* CoCuMnSn [Fm-3m, cubic], randomly substituted solid solution: r2SCAN meta-GGA atomic volume 14.2 Å³/atom